Simulation summary

Crystal & Symmetry & Functional & Remark & Total magnetic moment per formula unit [μB] \\
\hline
BaHfS$_3$ & Pnma, No. 62 & r2SCAN & - & 0.00 \\
scheelite-type DyVO$_4$ & - & r2SCAN & 4f moments left out & 0.00 \\
LiMnVO$_4$ & Imma, No. 74 & r²SCAN+U & - & 0.00 \\
EuIr$_2$Si$_2$ & I4/mmm, No. 139 & revPBE+D3 & in its own antiferromagnetic order & 0.00 \\
Co$_2$Pd$_2$Fe & I4mm, No. 107 & AM05 & another spin order may be lower & 6.74 \\
PaB$_{12}$ & Fm$\bar{3}$m, No. 225 & r²SCAN+rVV10 & - & 0.00 \\
CaMgRe2O6 & Pmc21 & HSE06 & - & 0.00 \\
CsUSe2 & R-3m & r²SCAN+rVV10 & - & 3.0 \\
Ga2Al6P6S3 & Cmc21 & r²SCANh & - & 0.00 \\
Nb2Ga2GeSi & Amm2 & r2SCAN & - & 0.00 \\
NaTlTe & Pnma, No. 62 & r²SCAN+rVV10 & - & 0.00 \\
PbLu$_2$Se$_4$ & I4$_1$/amd, No. 141 & HSE06+D3 & - & 0.00 \\